Computed values

FeRhSi2 (P4/mmm) by BLYP → density of states within about 0.2 eV of the Fermi level 0.556 states/eV per atom, mean Fermi velocity 3.689 10⁵ m/s, spin polarisation near the Fermi level 60.73 %, largest spin moment on one atom 0.910 μB
cubic Te (tellurium) (#221) by MVS → density of states within about 0.2 eV of the Fermi level 0.537 states/eV per atom, mean Fermi velocity 16.02 10⁵ m/s
tetragonal Y3Au2Ag (#123) by r2SCAN → density of states within about 0.2 eV of the Fermi level 0.541 states/eV per atom, Drude plasma energy (mean over directions) 5.139 eV, Drude plasma energy (in the basal plane) 5.203 eV, Drude plasma energy (along c) 5.008 eV, resistivity times mean free path, ρλ (mean over directions) 12.74 10⁻¹⁶ Ω m², resistivity times mean free path, ρλ (in the basal plane) 12.45 10⁻¹⁶ Ω m²
cubic ordered Cd0.75Zn0.25 (#225) by HSE06 → density of states within about 0.2 eV of the Fermi level 0.306 states/eV per atom, mean Fermi velocity 17.72 10⁵ m/s
hexagonal YCo3Ni2 (#191), uud state by PBEsol+SOC → density of states within about 0.2 eV of the Fermi level 1.744 states/eV per atom, largest spin moment on one atom 0.311 μB, largest orbital moment on one atom, in size 0.028 μB, energy relative to the parallel start 86.82 meV per Co atom
orthorhombic ReVB2 (#38) by SOGGA11 → density of states within about 0.2 eV of the Fermi level 0.541 states/eV per atom, mean Fermi velocity 4.420 10⁵ m/s
Ni6AlTe2 (I4mm) by MS-PBEl → density of states within about 0.2 eV of the Fermi level 0.609 states/eV per atom
orthorhombic Lu5BiSe4 (#71) by HSE06 → density of states within about 0.2 eV of the Fermi level 0.381 states/eV per atom
hexagonal Sn2CGe (#186), biaxially strained by -3.6% in the (10-10) plane, cell otherwise fixed by r²SCAN+SOC → density of states within about 0.2 eV of the Fermi level 0.140 states/eV per atom, energy relative to the unstrained cell 37.34 meV/atom, mean in-plane stress, positive in tension -8.252 GPa
tetragonal Mn3CoAl4 (#123) by LDA → density of states within about 0.2 eV of the Fermi level 0.503 states/eV per atom, spin polarisation near the Fermi level -29.66 %, largest spin moment on one atom 2.305 μB
cubic MoIn4 (#229) by optB86b-vdW+SOC → density of states within about 0.2 eV of the Fermi level 0.095 states/eV per atom
AlB2-type TiB2 (P6/mmm), +3.38% shear strain between [1-100] and [11-20] by PBEsol → density of states within about 0.2 eV of the Fermi level 0.127 states/eV per atom, energy relative to the unstrained cell 9.046 meV/atom, shear stress 10.23 GPa
orthorhombic LaPd (#62) by BEEF-vdW → density of states within about 0.2 eV of the Fermi level 0.777 states/eV per atom
hexagonal CaAuAs (#187) by mBEEF → density of states within about 0.2 eV of the Fermi level 0.241 states/eV per atom, mean Fermi velocity 4.554 10⁵ m/s
cubic LuB6 (lutetium hexaboride) (#221) by HSE06 → density of states within about 0.2 eV of the Fermi level 0.101 states/eV per atom
hexagonal PdS (palladium monosulfide) (#194) by r2SCAN → density of states within about 0.2 eV of the Fermi level 0.468 states/eV per atom, mean Fermi velocity 4.043 10⁵ m/s, elastic constant C11 135.4 GPa, elastic constant C12 150.9 GPa, elastic constant C13 113.8 GPa, elastic constant C33 209.4 GPa
tetragonal CrPd8 (#139), (100) face, film 8.2 angstroms in thickness by PBEsol (remark: not the ground state) → density of states within about 0.2 eV of the Fermi level 1.769 states/eV per atom, spin polarisation near the Fermi level 35.74 %, largest spin moment on one atom 2.723 μB
rhombohedral Fe5Co2Pt (#160), under biaxial strain of +4.5% in the (0001) plane by HSE06 → density of states within about 0.2 eV of the Fermi level 0.271 states/eV per atom, spin polarisation near the Fermi level -9.35 %, largest spin moment on one atom 3.412 μB, energy relative to the unstrained cell 53.61 meV/atom, mean in-plane stress, positive in tension 14.07 GPa
MgFeNi2C (P4/mmm) by PBEsol → density of states within about 0.2 eV of the Fermi level 0.509 states/eV per atom, spin polarisation near the Fermi level -15.09 %, shear modulus (Hill average) 102.5 GPa, Young's modulus (Hill average) 262.0 GPa, elastic constant C11 378.2 GPa, elastic constant C12 102.4 GPa
trigonal TaTi2Se4Te2 (#156), under biaxial strain of +1% in the (0001) plane by r²SCAN+D3(BJ) (remark: doubtful: the average over energy may be far from the value at the Fermi level itself, and can even change the other way) → density of states within about 0.2 eV of the Fermi level 0.713 states/eV per atom
tetragonal W4Fe5Ge (#123) by TPSS → density of states within about 0.2 eV of the Fermi level 0.749 states/eV per atom, spin polarisation near the Fermi level 60.61 %, largest spin moment on one atom 1.852 μB
tetragonal Pd6SbTe2 (#107), P = 7.5 GPa by r2SCAN → density of states within about 0.2 eV of the Fermi level 0.514 states/eV per atom
tetragonal NbPt6Sn (#123) by r²SCAN+rVV10 → density of states within about 0.2 eV of the Fermi level 0.600 states/eV per atom
tetragonal Ti2Cu3 (#139), under biaxial strain of +1% in the (001) plane by WC → density of states within about 0.2 eV of the Fermi level 0.948 states/eV per atom, spin polarisation near the Fermi level -0.83 %, largest spin moment on one atom 0.227 μB